First-principles data

| Compound | Space group | Method | Remark | Result |
|---|---|---|---|---|
| rhombohedral In7P5As2 | No. 160 | r²SCAN | - | cell volume (hexagonal axes) 1114 Å³; number of formula units Z 3 |
| orthorhombic intermetallic La2MnRh2 | No. 71 | r²SCAN | - | cell volume V 223.7 Å³; number of atoms in the cell 10 |
| monoclinic magnesium titanate | No. 12 | r²SCAN | - | unit cell volume (Z = 4) 229.8 Å³; volume per atom 11.49 Å³ |
| monoclinic hafnium platinum selenide HfPtSe4 | No. 10 | PBE+D3(BJ) | - | volume of the unit cell 134.4 Å³; number of formula units Z 1; volume per atom 22.40 Å³ |
| tetragonal cerium rhodium phosphide CeRhP | No. 109 | GGA-PBEsol | - | unit-cell volume 223.5 Å³; number of formula units Z 4 |
| rock-salt RbF | Fm-3m | GGA-PBE | - | unit cell volume (8 atoms) 189.6 Å³; volume per atom 23.70 Å³ |
| hexagonal tantalum palladium silicide TaPdSi | No. 189 | r2SCAN+rVV10 | - | unit cell volume (9 atoms) 133.8 Å³ |
| tetragonal intermetallic Fe2NiPt5 | No. 139 | GGA-PBEsol | - | volume of the unit cell (16 atoms) 220.7 Å³; volume per atom 13.80 Å³ |
| triclinic NaAlSnTeSe3 | No. 1 | AM05 | - | cell volume V (7 atoms) 222.2 Å³ |
| orthorhombic GaAl2BP4 | No. 38 | HSE | - | unit cell volume 290.0 Å³; number of formula units Z 2; volume per atom 18.13 Å³ |
| Si6C5Ge | P3m1 | DFT-LDA | - | volume of the conventional unit cell (12 atoms) 138.5 Å³ |
| NiIrSi2 | Pmn21 | r2SCAN+rVV10 | - | volume of the conventional unit cell (8 atoms) 105.2 Å³ |
| hexagonal yttrium silver arsenide YAgAs | No. 194 | mBEEF | doubtful: it relaxed to a cell whose proportions differ from the given one's by over 8% | cell volume V (Z = 2) 127.4 Å³ |
| orthorhombic rubidium potassium platinum telluride RbKPtTe2 | No. 44 | HISS | - | cell volume V (10 atoms) 341.0 Å³; volume per atom 34.10 Å³ |
| Y2ScGaN4 | R3m | PET-OMAD-S (machine-learned potential) | - | unit-cell volume (hexagonal axes, 24 atoms) 293.7 Å³ |
| monoclinic violet tungsten oxide | No. 10 | BEEF-vdW | - | unit-cell volume 907.9 Å³; number of formula units Z 1 |
| tetragonal Y2VO4(PO4) | No. 119 | r2SCAN+U | - | volume of the conventional unit cell (24 atoms) 304.3 Å³ |
| rhombohedral Ti3C2Sb2 | No. 166 | r²SCAN | - | unit cell volume (hexagonal axes) 344.0 Å³; number of formula units Z 3; volume per atom 16.38 Å³ |
| AgO2F | C2221 | SCAN+rVV10 | - | unit-cell volume (16 atoms) 199.0 Å³ |
| Ti2Nb2CN3 | Pmmm | PET-OMAD-S (machine-learned potential) | - | conventional cell volume 81.07 Å³; number of atoms in the cell 8 |
| K2PdSe2 | Cmc21 | r²SCAN | - | cell volume (Z = 4) 559.2 Å³ |
| tetragonal barium platinum oxide Ba3PtO4 | No. 139 | HISS | - | volume of the conventional unit cell 287.2 Å³; number of formula units Z 2; volume per atom 17.95 Å³ |
| tetragonal Sr-122 | No. 139 | r²SCAN | - | volume of the conventional unit cell 199.9 Å³; number of atoms in the cell 10; volume per atom 19.99 Å³ |
| Zn2YSi2 | P4/mmm | optB88-vdW | - | unit cell volume 88.61 Å³; number of formula units Z 1; volume per atom 17.72 Å³ |